- Zr2Ni7 in C2/m: DFT (r2SCAN) minimum nearest-neighbour distance 2.324 Å
- Cu2HgIn2S5 in Cm: DFT (r2SCAN) minimum nearest-neighbour distance 2.294 Å